Calculated properties

We ran HSE06 hybrid DFT on LiAg(BF4)2 in P-3m1 and found that its theoretical minimum direct energy gap is 6.28 eV, its theoretical electronic band gap Eg with SOC included is 6.14 eV and its theoretical smallest direct gap including spin–orbit coupling (SOC) is 6.14 eV.
When intermetallic Sc₂HfTaRu₄ in #123 is calculated with DFT (PBEsol), the volume per atom is 16 A^3/atom.